## orthorhombic Mo2BC (molybdenum borocarbide) (space group Cmcm)
DFT-PBE results
density: 8.56 g/cm³
energy above competing phases: 50 meV/atom
cohesive energy: 6.95 eV/atom
states at Fermi level: 0.37 per eV per atom
experiment: density = 8.74 g/cm³ (from unit cell)

## rhombohedral RbCs4Br5 (space group R-3m)
r2SCAN+rVV10 results
density: 4.46 g/cm³
energy above competing phases: 5 meV/atom
cohesive energy: 3.18 eV/atom